crystal & space group & case & method & remark & result \\
\hline
Bi14Mo5O36 & C2 & electrons & r2SCAN+SOC & The electrons are so heavy that they may hop rather than move in bands, which the calculation assumes & Seebeck coefficient at 300 K (doping 1e+18 per cm³) -638 μV/K; Seebeck coefficient at 300 K (doping 1e+19 per cm³) -440 μV/K; Seebeck coefficient at 300 K (doping 1e+20 per cm³) -249 μV/K; Seebeck coefficient at 300 K (doping 1e+21 per cm³) -82 μV/K \\
MgSnF$_{6}$ & R-3 & n-type conduction & HSE06+SOC & - & Seebeck coefficient at 300 K (doping 1e+18 per cm³) -438 μV/K; Seebeck coefficient at 300 K (doping 1e+19 per cm³) -245 μV/K; Seebeck coefficient at 300 K (doping 1e+20 per cm³) -87 μV/K \\
CsAu(NH$_{3}$) & C2/c & holes & r2SCAN+SOC & The undoped crystal's own electrons and holes change the coefficient by 10 μV/K or more up to 10¹⁸ per cm³ at 900 K, and the second set's often at heavier doping and lower temperature too. Those values hang on the gap, and on giving electrons and holes the same relaxation time. r2SCAN usually makes a gap too narrow. HSE06 gives these bands a gap of 1.08 eV & Seebeck coefficient at 300 K (doping 1e+18 per cm³) 522 μV/K; Seebeck coefficient at 300 K (doping 1e+19 per cm³) 324 μV/K; Seebeck coefficient at 300 K (doping 1e+20 per cm³) 130 μV/K; Seebeck coefficient at 300 K (doping 1e+21 per cm³) 25 μV/K \\
Ba$_{5}$ZrN$_{4}$F$_{2}$ & Amm2 & n-type conduction & HSE06+SOC & - & Seebeck coefficient at 300 K (doping 1e+18 per cm³) -426 μV/K; Seebeck coefficient at 300 K (doping 1e+19 per cm³) -234 μV/K; Seebeck coefficient at 300 K (doping 1e+20 per cm³) -82 μV/K; Seebeck coefficient at 300 K (doping 1e+21 per cm³) -22 μV/K \\
Ca3As2P & P-62m & holes & HSE06+SOC & - & Seebeck coefficient at 300 K (doping 1e+18 per cm³) 397 μV/K; Seebeck coefficient at 300 K (doping 1e+19 per cm³) 208 μV/K; Seebeck coefficient at 300 K (doping 1e+20 per cm³) 80 μV/K; Seebeck coefficient at 300 K (doping 1e+21 per cm³) 28 μV/K \\
BaCaGeS4 & P21/m & holes & r2SCAN+SOC & - & Seebeck coefficient at 300 K (doping 1e+18 per cm³) 567 μV/K; Seebeck coefficient at 300 K (doping 1e+19 per cm³) 371 μV/K; Seebeck coefficient at 300 K (doping 1e+20 per cm³) 191 μV/K; Seebeck coefficient at 300 K (doping 1e+21 per cm³) 44 μV/K \\
NH$_{4}$LiBeF$_{4}$ & Pna2$_{1}$ & holes & HSE06+SOC & The holes are so heavy that they may hop rather than move in bands, which the calculation assumes & Seebeck coefficient at 300 K (doping 1e+18 per cm³) 795 μV/K; Seebeck coefficient at 300 K (doping 1e+19 per cm³) 596 μV/K; Seebeck coefficient at 300 K (doping 1e+20 per cm³) 398 μV/K; Seebeck coefficient at 300 K (doping 1e+21 per cm³) 202 μV/K \\
AgAsO$_{3}$ & C2/m & n-type conduction & r2SCAN+SOC & The undoped crystal's own electrons and holes change the coefficient by 10 μV/K or more up to 10¹⁸ per cm³ at 900 K, and the second set's often at heavier doping and lower temperature too. Those values hang on the gap, and on giving electrons and holes the same relaxation time. r2SCAN usually makes a gap too narrow. HSE06 gives these bands a gap of 1.97 eV & Seebeck coefficient at 300 K (doping 1e+18 per cm³) -336 μV/K; Seebeck coefficient at 300 K (doping 1e+19 per cm³) -154 μV/K; Seebeck coefficient at 300 K (doping 1e+20 per cm³) -43 μV/K \\
NaCl-type GaN & - & n-type conduction & r2SCAN+SOC & The undoped crystal's own electrons and holes change the coefficient by 10 μV/K or more up to 10¹⁸ per cm³ at 900 K, and the second set's often at heavier doping and lower temperature too. Those values hang on the gap, and on giving electrons and holes the same relaxation time. r2SCAN usually makes a gap too narrow. HSE06 gives these bands a gap of 1.90 eV & Seebeck coefficient at 300 K (doping 1e+18 per cm³) -414 μV/K; Seebeck coefficient at 300 K (doping 1e+19 per cm³) -222 μV/K; Seebeck coefficient at 300 K (doping 1e+20 per cm³) -73 μV/K \\
C$_{5}$H$_{5}$N$_{2}$NaO$_{4}$ & P-1 & n-type conduction & r2SCAN+SOC & The electrons are so heavy that they may hop rather than move in bands, which the calculation assumes & Seebeck coefficient at 300 K (doping 1e+18 per cm³) -733 μV/K; Seebeck coefficient at 300 K (doping 1e+19 per cm³) -535 μV/K; Seebeck coefficient at 300 K (doping 1e+20 per cm³) -337 μV/K; Seebeck coefficient at 300 K (doping 1e+21 per cm³) -141 μV/K \\
RbSbS$_{2}$ & P-1 & holes & HSE06+SOC & - & Seebeck coefficient at 300 K (doping 1e+18 per cm³) 693 μV/K; Seebeck coefficient at 300 K (doping 1e+19 per cm³) 495 μV/K; Seebeck coefficient at 300 K (doping 1e+20 per cm³) 299 μV/K; Seebeck coefficient at 300 K (doping 1e+21 per cm³) 113 μV/K \\
ZnZr(SO$_{4}$)$_{3}$ & R3c & n-type conduction & r2SCAN+SOC & The electrons are so heavy that they may hop rather than move in bands, which the calculation assumes & Seebeck coefficient at 300 K (doping 1e+18 per cm³) -711 μV/K; Seebeck coefficient at 300 K (doping 1e+19 per cm³) -512 μV/K; Seebeck coefficient at 300 K (doping 1e+20 per cm³) -314 μV/K; Seebeck coefficient at 300 K (doping 1e+21 per cm³) -111 μV/K \\
cubic perovskite RbHgF$_{3}$ & - & n-type conduction & HSE06+SOC & - & Seebeck coefficient at 300 K (doping 1e+18 per cm³) -369 μV/K; Seebeck coefficient at 300 K (doping 1e+19 per cm³) -182 μV/K; Seebeck coefficient at 300 K (doping 1e+20 per cm³) -53 μV/K \\
dolomite-type BaTi(BO3)2 & R-3 & holes & HSE06+SOC & - & Seebeck coefficient at 300 K (doping 1e+18 per cm³) 635 μV/K; Seebeck coefficient at 300 K (doping 1e+19 per cm³) 437 μV/K; Seebeck coefficient at 300 K (doping 1e+20 per cm³) 245 μV/K; Seebeck coefficient at 300 K (doping 1e+21 per cm³) 84 μV/K \\
C$_{5}$H$_{6}$BiCl$_{4}$N & Cc & holes & r2SCAN+SOC & - & Seebeck coefficient at 300 K (doping 1e+18 per cm³) 595 μV/K; Seebeck coefficient at 300 K (doping 1e+19 per cm³) 398 μV/K; Seebeck coefficient at 300 K (doping 1e+20 per cm³) 210 μV/K; Seebeck coefficient at 300 K (doping 1e+21 per cm³) 78 μV/K \\
SmAgPb & P6$_{3}$mc & n-type conduction & HSE06 & - & Seebeck coefficient at 300 K (doping 1e+18 per cm³) -14 μV/K; Seebeck coefficient at 300 K (doping 1e+19 per cm³) -14 μV/K; Seebeck coefficient at 300 K (doping 1e+20 per cm³) -15 μV/K; Seebeck coefficient at 300 K (doping 1e+21 per cm³) -15 μV/K \\
Ba$_{2}$TaO$_{3}$N & Cmcm & holes & HSE06+SOC & - & Seebeck coefficient at 300 K (doping 1e+18 per cm³) 527 μV/K; Seebeck coefficient at 300 K (doping 1e+19 per cm³) 329 μV/K; Seebeck coefficient at 300 K (doping 1e+20 per cm³) 135 μV/K; Seebeck coefficient at 300 K (doping 1e+21 per cm³) 20 μV/K \\
BaPt$_{4}$As$_{6}$ & C2/c & holes & HSE06+SOC & - & Seebeck coefficient at 300 K (doping 1e+18 per cm³) 449 μV/K; Seebeck coefficient at 300 K (doping 1e+19 per cm³) 260 μV/K; Seebeck coefficient at 300 K (doping 1e+20 per cm³) 124 μV/K; Seebeck coefficient at 300 K (doping 1e+21 per cm³) 32 μV/K \\
Hg3BeS4 & I-42m & electrons & r2SCAN+SOC & The undoped crystal's own electrons and holes change the coefficient by 10 μV/K or more up to 10¹⁸ per cm³ at 900 K, and the second set's often at heavier doping and lower temperature too. Those values hang on the gap, and on giving electrons and holes the same relaxation time. r2SCAN usually makes a gap too narrow. HSE06 gives these bands a gap of 1.38 eV & Seebeck coefficient at 300 K (doping 1e+18 per cm³) -221 μV/K; Seebeck coefficient at 300 K (doping 1e+19 per cm³) -77 μV/K; Seebeck coefficient at 300 K (doping 1e+20 per cm³) -24 μV/K \\
Ba$_{7}$Bi$_{4}$O & C2/m & n-type conduction & HSE06+SOC & - & Seebeck coefficient at 300 K (doping 1e+18 per cm³) -423 μV/K; Seebeck coefficient at 300 K (doping 1e+19 per cm³) -259 μV/K; Seebeck coefficient at 300 K (doping 1e+20 per cm³) -156 μV/K; Seebeck coefficient at 300 K (doping 1e+21 per cm³) -43 μV/K \\
CsCl-type TiBe & - & holes & HSE06+SOC & - & Seebeck coefficient at 300 K (doping 1e+18 per cm³) 25 μV/K; Seebeck coefficient at 300 K (doping 1e+19 per cm³) 25 μV/K; Seebeck coefficient at 300 K (doping 1e+20 per cm³) 24 μV/K; Seebeck coefficient at 300 K (doping 1e+21 per cm³) 18 μV/K \\
MgSiO$_{3}$ & Pbcn & n-type conduction & HSE06+SOC & - & Seebeck coefficient at 300 K (doping 1e+18 per cm³) -387 μV/K; Seebeck coefficient at 300 K (doping 1e+19 per cm³) -198 μV/K; Seebeck coefficient at 300 K (doping 1e+20 per cm³) -60 μV/K \\
YZnPO & R-3m & n-type conduction & r2SCAN+SOC & - & Seebeck coefficient at 300 K (doping 1e+18 per cm³) -621 μV/K; Seebeck coefficient at 300 K (doping 1e+19 per cm³) -424 μV/K; Seebeck coefficient at 300 K (doping 1e+20 per cm³) -230 μV/K; Seebeck coefficient at 300 K (doping 1e+21 per cm³) -73 μV/K \\
NH$_{4}$BeF$_{3}$ & P2$_{1}$/c & holes & HSE06+SOC & The holes are so heavy that they may hop rather than move in bands, which the calculation assumes & Seebeck coefficient at 300 K (doping 1e+18 per cm³) 804 μV/K; Seebeck coefficient at 300 K (doping 1e+19 per cm³) 606 μV/K; Seebeck coefficient at 300 K (doping 1e+20 per cm³) 407 μV/K; Seebeck coefficient at 300 K (doping 1e+21 per cm³) 208 μV/K \\
AgAlTeSe & I2$_{1}$2$_{1}$2$_{1}$ & n-type conduction & HSE06+SOC & - & Seebeck coefficient at 300 K (doping 1e+18 per cm³) -269 μV/K; Seebeck coefficient at 300 K (doping 1e+19 per cm³) -104 μV/K; Seebeck coefficient at 300 K (doping 1e+20 per cm³) -28 μV/K \\
layered perovskite NaYTiO$_{4}$ & Pbcm & holes & HSE06+SOC & - & Seebeck coefficient at 300 K (doping 1e+18 per cm³) 558 μV/K; Seebeck coefficient at 300 K (doping 1e+19 per cm³) 359 μV/K; Seebeck coefficient at 300 K (doping 1e+20 per cm³) 160 μV/K; Seebeck coefficient at 300 K (doping 1e+21 per cm³) 42 μV/K \\
GaSnF$_{5}$ & C2/c & n-type conduction & r2SCAN+SOC & - & Seebeck coefficient at 300 K (doping 1e+18 per cm³) -521 μV/K; Seebeck coefficient at 300 K (doping 1e+19 per cm³) -325 μV/K; Seebeck coefficient at 300 K (doping 1e+20 per cm³) -150 μV/K; Seebeck coefficient at 300 K (doping 1e+21 per cm³) -56 μV/K \\
ScGaF$_{6}$ & Fm-3m & holes & r2SCAN+SOC & - & Seebeck coefficient at 300 K (doping 1e+18 per cm³) 817 μV/K; Seebeck coefficient at 300 K (doping 1e+19 per cm³) 619 μV/K; Seebeck coefficient at 300 K (doping 1e+20 per cm³) 420 μV/K; Seebeck coefficient at 300 K (doping 1e+21 per cm³) 223 μV/K \\
M-YTaO$_{4}$ & - & n-type conduction & HSE06+SOC & - & Seebeck coefficient at 300 K (doping 1e+18 per cm³) -629 μV/K; Seebeck coefficient at 300 K (doping 1e+19 per cm³) -432 μV/K; Seebeck coefficient at 300 K (doping 1e+20 per cm³) -243 μV/K; Seebeck coefficient at 300 K (doping 1e+21 per cm³) -86 μV/K \\
Zr2Pd2AlBi & No. 122 & free holes & r2SCAN+SOC & The undoped crystal's own electrons and holes change the coefficient by 10 μV/K or more up to 10¹⁹ per cm³ at 600 K and up to 10²⁰ at 900 K, and the second set's often at heavier doping and lower temperature too. Those values, of which some even have their sign reversed, hang on the gap, and on giving electrons and holes the same relaxation time. HSE06 gives these bands a gap of 0.68 eV & Seebeck coefficient at 300 K (doping 1e+18 per cm³) 655 μV/K; Seebeck coefficient at 300 K (doping 1e+19 per cm³) 457 μV/K; Seebeck coefficient at 300 K (doping 1e+20 per cm³) 264 μV/K; Seebeck coefficient at 300 K (doping 1e+21 per cm³) 106 μV/K \\
Ag$_{2}$Ta$_{4}$O$_{11}$ & R-3c & n-type conduction & HSE06+SOC & - & Seebeck coefficient at 300 K (doping 1e+18 per cm³) -435 μV/K; Seebeck coefficient at 300 K (doping 1e+19 per cm³) -250 μV/K; Seebeck coefficient at 300 K (doping 1e+20 per cm³) -150 μV/K; Seebeck coefficient at 300 K (doping 1e+21 per cm³) -83 μV/K \\
Ba$_{4}$Nb$_{2}$O$_{9}$ & P6$_{3}$/m & n-type conduction & HSE06+SOC & - & Seebeck coefficient at 300 K (doping 1e+18 per cm³) -602 μV/K; Seebeck coefficient at 300 K (doping 1e+19 per cm³) -405 μV/K; Seebeck coefficient at 300 K (doping 1e+20 per cm³) -212 μV/K; Seebeck coefficient at 300 K (doping 1e+21 per cm³) -59 μV/K \\